| Formula | Symmetry | Method | Result |
|---|---|---|---|
| Li2ThBr6 | P-31m | r2SCAN+rVV10 | layer electron affinity 3.31 eV; layer thickness between outermost nuclei 3.12 Å; layer strain when freed 0.2 %; layer spacing in the crystal 6.33 Å; shortest contact between layers 3.87 Å |
| CaBi2S4 | R-3m | r2SCAN+rVV10 | layer electron affinity 4.77 eV; layer thickness between outermost nuclei 9.89 Å; layer strain when freed -0.2 %; layer spacing in the crystal 12.68 Å; shortest contact between layers 3.64 Å |
| Sb2OTe2 | C2/m | r2SCAN+rVV10 | layer electron affinity 3.71 eV; layer thickness between outermost nuclei 4.01 Å; layer spacing in the crystal 5.85 Å; shortest contact between layers 3.70 Å |
| TlTaOBr4 | C2 | r2SCAN+rVV10 | layer electron affinity 5.03 eV; layer thickness between outermost nuclei 3.62 Å; layer spacing in the crystal 6.27 Å; shortest contact between layers 3.73 Å |